Calculated properties

Crystal; Space group; Functional; Result
La₂Zn₄InAl₃; P4̄m2; r²SCAN; "unit cell volume 206.0 Å³; number of atoms in the cell 10"
L12 Fe₃Ni; Pm3̄m; PET-OMat-S (machine-learned potential); "unit cell volume 41.77 Å³; number of atoms in the cell 4"
Ga₂AlAs₃; P3m1; PET-OMAD-S+D3(BJ) (machine-learned potential); "unit cell volume 132.6 Å³; number of formula units Z 1; volume per atom 22.09 Å³"
Au₂ZnSiTe₄; I4̄2m; r2SCANh; "unit cell volume 466.1 Å³; number of formula units Z 2"
Ge₂S₃Te; R3̄m; GGA-PBEsol; conventional cell volume (hexagonal axes, 36 atoms) 763.3 Å³
ScInN2; I41/amd; MACE-MPA-0+D3(BJ) (machine-learned potential); "volume of the unit cell 191.0 Å³; number of formula units Z 4; volume per atom 11.93 Å³"
La₂MgRu₃; P6₃/mmc; r²SCAN; "cell volume V 239.5 Å³; number of formula units Z 2"
Ca₆N₃I₂Br; P3̄m1; r²SCAN; "volume of the conventional unit cell (12 atoms) 263.5 Å³; volume per atom 21.96 Å³"
NaLi₂BN₂; I4/mmm; r2SCAN+rVV10; "unit-cell volume 123.8 Å³; number of atoms in the cell 12; volume per atom 10.32 Å³"
Ge₂Si; I4̄m2; r²SCAN; cell volume V (Z = 4) 261.4 Å³
Au₂FeVF₇; Imma; PBE+U; "unit cell volume 653.0 Å³; number of atoms in the cell 44"
Y₅W₂O₁₂; C2/m; r2SCAN+U; unit cell volume (38 atoms) 503.5 Å³
KTlGa₂Cl₈; R3̄; r2SCAN+rVV10; unit cell volume (hexagonal axes, Z = 3) 1018 Å³
WTa2S5Te; P3m1; HSE06+D3(BJ); "cell volume V (Z = 1) 165.7 Å³; volume per atom 18.42 Å³"
L12 PdCu₃; -; BLYP; "unit cell volume 54.68 Å³; number of formula units Z 1"
Ca2Pt2Ag; C2/c; r²SCAN; "conventional cell volume 429.8 Å³; number of formula units Z 4"